First-principles data

## barium titanium telluride BaTi₂Te₄ in C2/m, double counting: fixed, bands: r2scan, kelvin: 600
r2SCAN+DMFT at 600 K with a fixed double counting results
magnetic-ion character at the poorer band edge in DMFT, set to 0 if gapless or if a wide band determines the gap: 0.00 %

## calcium bismuth fluoride CaBi₂F₁₂ in P1̄
HSE06 results
clamped-ion dielectric permittivity ε(∞): 2.25
refractive index n: 1.50
birefringence magnitude: 0.014
electronic zero-frequency reflectivity R(0): 0.040
α_e: 15.5 Å³ per formula unit

## calcium yttrium scandium sulfide CaYSc₂S₄ in P2/m
r2SCAN results
DOS at E_F: 0.47 per eV per atom

## TiNbSi4 in C2/m, (100) surface, 13.6 Å film
HSE06 results
remark: doubtful: it includes the strain energy of another functional's geometry
surface energy γ: 1.70 J m⁻²

## Ca₁₂Zn₆Sn intermetallic in Im3̄
r2SCAN results
Ca-3d N(E_F) per eV per Ca atom: 0.51
Zn-3d N(E_F) per eV per Zn atom: 0.005
Sn-5s N(E_F) per eV per Sn atom: 0.004
Sn-5p N(E_F) per eV per Sn atom: 0.14

## LaPdPb intermetallic in P6̄2m
r2SCAN results
maximum phonon energy: 19 meV

## BF₂ in P2₁/c, under 1 GPa
rVV10 results
lowest optical phonon frequency at Γ (imaginary shown as negative): 41.88 1/cm

## ZrGeO4 in I41/a, interstitial H
HSE06 results
E(1+/1-) - E_VBM: 4.46 eV
E_CBM - E(1+/1-): 1.32 eV

## Au2SCl2 in P-1
r2SCAN+rVV10 results
density of states effective mass of holes: 1.1 mₑ
N_v at room temperature: 2.7e+19 cm⁻³
energy separation between the two highest valence bands: 0.02 eV

## thortveitite-type zinc pyrovanadate
r2SCAN results
formation energy per atom: -2.23 eV per atom

## V6MnNi in Pm-3
r2SCAN results
V-3d N(E_F) per eV per V atom: 0.87
Mn-3d N(E_F) per eV per Mn atom: 0.61
Ni-3d N(E_F) per eV per Ni atom: 0.61

## Y₄GeSe₃ in I4/mmm
r2SCAN results
reflection dip wavelength λ_dip: 730 nm
reflectance R(λ_dip): 22 %